Calculated properties

SrHf0.25Ge0.75O3/K0.5Na0.5NbO3 interface, pseudomorphic on SrTiO3(001)
functional: a dielectric-dependent hybrid+SOC
remark: this method failed a lab check: barrier for electrons
barrier height for electrons going from SrHf0.25Ge0.75O3 to K0.5Na0.5NbO3: -1.443 eV

Sr6Pd5O15 (C2)
functional: r2SCAN
E_f: -1.78 eV atom⁻¹

trigonal MgCdZnO3 (P3m1, No. 156)
functional: PBEsol
volume per atom: 13.2 Å³/atom

Au2(Se2O5)(SeO3)2 (C2/c), O vacancy, site 8f at 0.13 0.05 0.75
functional: r2SCAN with HSE06 band edges
remark: further charges may be stable
number of unpaired electrons in the +2 charge state: 0.00
number of unpaired electrons in the +1 charge state: 1
number of unpaired electrons in the 0 charge state: 0.00

monoclinic MnPtCu4 (C2/m, No. 12)
functional: r2SCAN
resistivity–mean free path product along the worst axis: 16.4 ×10⁻¹⁶ Ω m²

2D heterostructure GaSe/BiOI
functional: HSE06 with r2SCAN's spin-orbit shift
computed bandgap of BiOI: 2.015 eV
computed bandgap of GaSe: 2.983 eV

Ag3SI (R3)
functional: r2SCAN
powder SHG coefficient: 18.3 pm/V
max. d_SHG (all polarizations parallel): 31.6 pm/V
Miller's delta: 0.071 pm/V

LiInSiO4 (Pnma)
functional: r2SCAN
principal EFG component Vzz at the Li site: -0.065 ×10²¹ V/m²
asymmetry parameter η of the Li EFG tensor: 0.56
magnitude of e²qQ/h at the Li site: 0.063 MHz
highest Li NQR frequency: 0.033 MHz
principal EFG component Vzz at the In site: 7.67 ×10²¹ V/m²
asymmetry parameter η of the In EFG tensor: 0.56

Ca3Lu4O9 (R3), at 600 K
functional: r2SCAN
frequency at 50% cumulative lattice thermal conductivity for 100 nm grains: 54 1/cm
frequency at 90% cumulative lattice thermal conductivity for 100 nm grains: 130 1/cm

monoclinic Sc2IrGe (P21/m, No. 11)
functional: r2SCAN
occupation n_4p per Ge atom: 3.3
occupied Ge 4p band center relative to the Fermi level: -2.81 eV

orthorhombic Ta6Fe5Rh (Immm, No. 71)
functional: r2SCAN
abs(m_spin) on Ta (SOC): 0.21 μ_B
abs(m_spin) on Fe (SOC): 1.77 μ_B
abs(m_spin) on Rh (SOC): 0.25 μ_B
total spin magnetic moment with spin-orbit coupling: 6.48 μB per formula unit

tetragonal CoMn3Ni4 (P4/mmm, No. 123)
functional: MACE-MPA-0 (machine-learned potential)
remark: not the ground state
lowest zone-center optical phonon frequency (negative if imaginary): 82.91 1/cm

amorphous 81.7SnO2–14.2In2O3–4.1Al2O3 (mol%)
functional: r2SCAN+rVV10
remark: a learned potential made the glass
constant-volume specific heat (harmonic approximation, 500 K): 0.449 J/(g K)
constant-volume specific heat (harmonic approximation, 600 K): 0.464 J/(g K)

hexagonal BaSr4InAl5 (P-6m2, No. 187)
functional: r2SCAN
computed band-gap energy: 0.00 eV

trigonal VMo2Si3C6 (P3m1, No. 156)
functional: PET-OMat-S (machine-learned potential)
remark: without LO-TO splitting
top zone-centre optical mode: 768 1/cm

IrTe6Cl3 (R-3c)
functional: r2SCAN+rVV10
volume per atom: 29.1 Å³/atom